Calculated properties

cubic Al1 Li1 Rh2 (space group Fm-3m) was studied in OFR2, where its cell volume (16 atoms) equals 201.0 Å³.